Calculated properties

Zn₂SnF₆ in P6̄2m by SevenNet-0 (machine-learned potential) => lowest zone-centre optic mode frequency (negative when imaginary) 71.83 cm^-1